Calculated properties

1. Sr$_2$Ag$_4$In$_5$ in Immm, No. 71: r²SCAN E above hull 70 meV per atom, cohesive energy 2.75 eV/atom, density of states at the Fermi energy 0.37 per eV per atom, bare electronic specific heat coefficient γ 9.6 mJ/(mol K²), ρ 7.30 g/cc
2. TaNi$_3$Zn$_2$ in P4/mmm, No. 123: r²SCAN E above hull 42 meV per atom, cohesive energy 4.38 eV/atom, density of states at the Fermi energy 0.51 per eV per atom, bare electronic specific heat coefficient γ 7.26 mJ/(mol K²), ρ 10.9 g/cc, heat of formation with spin-orbit effects included -0.234 eV/atom